According to PET-OMAD-S (machine-learned potential), Cu4Zn2TiGeS8 (space group #6) has a conventional cell volume (Z = 1) of 292.0 Å³.
At the DFT (r2SCAN) level, CdPbSSe (space group #156) shows a conventional cell volume of 128.5 Å³ and a number of atoms in the cell of 4.